At the HSE06, on the structure from rev-vdW-DF2 level, lead telluride [Cmcm] shows a HSE06 electronic dielectric constant of 19.30. Measurements on PbTe (cubic, Fm-3m) find an electronic permittivity of 33.